Calculated properties

[HISS] LuGaO₃ (R3̄c) (remark: without LO-TO splitting): maximum zone-center phonon frequency (no LO-TO splitting) = 770 cm-1
[DFT-PBEsol] ordered Ba₀.₂₅Ca₀.₇₅Pb₂ (R32) (remark: without LO-TO splitting): maximum zone-center phonon frequency (no LO-TO splitting) = 148 cm-1
[HSE06+D3(BJ)] C4S6 (P21/c) (remark: without LO-TO splitting): maximum zone-center phonon frequency (no LO-TO splitting) = 1489 cm-1
[MACE-MPA-0 (machine-learned potential)] K₂Sn₂TeSe₅ (P1) (remark: without LO-TO splitting): maximum zone-center phonon frequency (no LO-TO splitting) = 226 cm-1
[DFT-r2SCAN] SrGa4O7 (C2/c), -0.8% uniaxial strain along [001] (remark: without LO-TO splitting): maximum zone-center phonon frequency (no LO-TO splitting) = 829 cm-1
[r2SCAN+rVV10] PbFCl-type BaHBr (remark: without LO-TO splitting): maximum zone-center phonon frequency (no LO-TO splitting) = 873 cm-1
[Stillinger-Weber (force field)] HgCdSTe (R3m) (remark: without LO-TO splitting): maximum zone-center phonon frequency (no LO-TO splitting) = 328 cm-1
[DFT-PBEsol] BaCuSn (P6̄m2) (remark: without LO-TO splitting): maximum zone-center phonon frequency (no LO-TO splitting) = 188 cm-1